r2SCAN gives AuAsO₄ in C2/c (for T = 600 K) a median heat-carrier MFP of 20 nm, a median group speed of heat-conducting phonon modes of 2.3 km/s and a median lifetime of heat-carrying phonons of 8.5 ps.
HSE06 predicts that Ag₄Ni₃Sb₂O₁₀ in C2/m has a magnitude of the largest Ni magnetic moment within atomic spheres of 1.71 Bohr magnetons.
r2SCAN gives Sr₃InTi₂O₉ in P3̄m1 a log-log slope of magnetic moment versus volume of 0.41 and a bulk modulus (K) of 157 GPa.
MACE-MPA-0 (machine-learned potential) gives SnGeMo2O8 in Imm2 (remark: not the ground state) a transverse wave speed c_T in a polycrystalline solid of 3.676 km/s and a Θ_D (elastic) of 539.1 K.
r2SCAN predicts that TlCu₂O₄ in C2/c (remark: Some of its fitted couplings may be false, so none of these values can be relied on) has an antiferromagnetic transition temperature of 48 K, a mean-field ordering temperature of 79 K, a Curie–Weiss temperature of -48 K, a bandwidth of spin-wave excitations of 53 meV, a maximum magnon velocity v_max of 19 km/s and a spin-wave velocity along the slowest direction of 9.8 km/s.
SOGGA predicts that AgRhS₂ in R3m has a mean atomic volume of 17.3 Å³ per atom.
r2SCAN gives SrAl₂O(BO₃)₂ in R32 a CBM effective mass of 0.54 m₀.
r2SCAN predicts that Ca₂Ni₃AlGe₄ in P4̄m2 has a PDOS(E_F) of calcium 3d orbitals per eV per atom of Ca of 0.26, a PDOS(E_F) of nickel 3d orbitals per eV per atom of Ni of 0.50, a PDOS(E_F) of aluminum 3p orbitals per eV per atom of Al of 0.13, a PDOS(E_F) of germanium 4s orbitals per eV per atom of Ge of 0.035 and a PDOS(E_F) of germanium 4p orbitals per eV per atom of Ge of 0.36.
r2SCAN gives BaScGa in P4/nmm an elastic constant C11 of 72.8 GPa, an elastic constant C12 of 8.7 GPa, an elastic constant C13 of 24.6 GPa, an elastic constant C33 of 54.3 GPa, an elastic constant C44 of 13.7 GPa and an elastic constant C66 of 31.3 GPa.
MACE-MPA-0 (machine-learned potential) gives NbW₈ in I4/mmm (biaxially strained by -1.5% in the (001) plane) an E_strain of 14.86 meV per atom and an average in-plane stress (tensile positive) of -9.961 GPa.
r2SCAN gives Mg3Cu7Zn2 in R-3m an elastic constant C11 of 152 GPa, an elastic constant C12 of 82.1 GPa, an elastic constant C13 of 77.0 GPa, an elastic constant C33 of 167 GPa, an elastic constant C44 of 29.9 GPa and an elastic constant C14 of 7.3 GPa.
HSE06 gives TiW(PO4)3 in R3c a computed energy gap of 1.73 eV.
HSE06+D3(BJ) predicts that SrBi₂S₄ in Cmcm has a computed lowest direct band-gap energy E_dir of 1.582 eV.
r2SCAN predicts that TiMoP₂ in Imm2 has an average Bader volume of Ti of 9.5 Å3, an average Bader volume of Mo of 14.7 Å3 and an average Bader volume of P of 17.3 Å3.
r2SCAN+U shifted to the HSE06 gap gives La₂NiCoO₆ in P2₁/c a b-axis refractive index at 589 nm of 3.66, a 589 nm refractive index for polarization 3° off the c-axis of 3.79 and a n (λ = 589 nm, E nearly ⊥ bc) of 3.82.
r2SCAN gives YMgCuAg in F4̄3m an abs. cross section per particle volume (small sphere in water, 400–700 nm) of 32 μm²/μm³ and an abs. cross section per particle volume (small sphere in water, 700–1350 nm) of 4.5 μm²/μm³.
r2SCAN gives Nb₃Pd₂Cu in P4/mmm a bulk modulus of 195 GPa.
HSE06 predicts that Ba2CaPtO6 in Fm-3m has a computed energy gap of 0.80 eV.
r2SCAN predicts that Fe6Ge5 in C2/m has a total magnetic moment per atom of 1.15 μB/atom.
rVV10 gives AlSnTe₃ in P3̄1m a lowest optical phonon frequency at Γ (imaginary shown as negative) of 20.68 1/cm.
r2SCAN+rVV10 predicts that RbTe6 in C2/c has an average QTAIM charge of Rb of 0.78 e and an average QTAIM charge of Te of -0.13 e.
r2SCAN+rVV10 gives K₂WSe₄ (potassium tetraselenotungstate) in Pnma a VB1–VB2 splitting of 0.00 eV.
r2SCAN gives HfFe₂P₂ in I4/mmm a reflectivity at 450 nm of 41 %, a reflectivity at 550 nm of 43 %, a reflectivity at 633 nm of 45 % and a reflectivity at 650 nm of 46 %.
r2SCAN predicts that Pd2NiSn4 in R-3m has a unit-cell parameter a of 4.211 Å and a unit cell dimension c of 27.65 Å.
r2SCAN+U+rVV10 gives MnO₂ (manganese dioxide) in R3̄m a mean-field ordering temperature of 147 K and a Curie–Weiss temperature of 146 K. Experimentally, MnO2 (phase not stated) has a Curie-Weiss temperature of -480 K.
M06-SX gives Cd₃Zn₃S₂Se₄ in P3m1 (ε_[11̄00] = -0.8%, uniaxial) a computed energy gap of 1.85 eV.
PBEsol gives AlGa₃P₂As₂ in R3m a CBM effective mass of 0.11 m₀.
r2SCAN with HSE06 band edges gives a C_N center in Hf₃O₃N₂ in Cm (crystallographic site 2a located at 0.62, 0, 0.69) (remark: further charges may be stable) a (−/3+) level relative to the valence band maximum of 1.47 eV and a (−/3+) level's depth below the conduction band minimum of 2.96 eV.
r2SCAN shifted to the HSE06 gap gives TbVO₄ (terbium vanadate) in I4₁/amd a n_o(589 nm) of 2.02 and a real part of the refractive index for E ∥ c at 589 nm of 2.20.
r2SCAN predicts that V₆NiPt in Pm3̄ has a computed E_g^SOC of 0.00 eV.
HSE06 gives AgMgCo₂F₈ in Amm2 a computed energy gap of 0.88 eV.
r2SCAN+rVV10 gives FrTiTe₂ in C2/c a spin splitting between the valence band edges of 0.64 eV and a conduction band edge splitting ΔE_c between spin channels of 0.26 eV.